DFT results

WOBr4 in I4, #79 by r²SCAN+D4 => quadrupole resonance frequency of ⁷⁹Br 98.7 MHz